Calculated properties

Q: What does GGA-PBEsol give for Sn2InCuO6 [R3]?
A: The unit cell volume (hexagonal axes, Z = 3) is 370.1 Å³ and the volume per atom is 12.34 Å³.

Q: What does GGA-PBEsol give for Zr2Hf2O [P4/mmm]?
A: The unit cell volume is 89.64 Å³ and the number of atoms in the cell is 5.

Q: What does GGA-PBE give for WMg2GeO6 [R3]?
A: The unit cell volume (hexagonal axes, 30 atoms) is 343.3 Å³.

Task: estimate the r2SCAN+rVV10 result for MnHf3Sc3TeSe [P-6] (remark: doubtful).
Answer: volume of the unit cell (Z = 1) 184.0 Å³